Q: What does DFT-r2SCAN give for Na2MoO4 (Fd-3m)?
A: The depth of the electron polaron state below the conduction band minimum is 2.06 eV, the stabilization energy due to electron self-trapping is 0.94 eV and the depth of the self-trapped electron level on Mo is 2.06 eV.

Q: What does DFT-r2SCAN give for BiVO4 (Pbcn)?
A: The depth of the electron polaron state below the conduction band minimum is 1.52 eV and the stabilization energy due to electron self-trapping is 0.60 eV.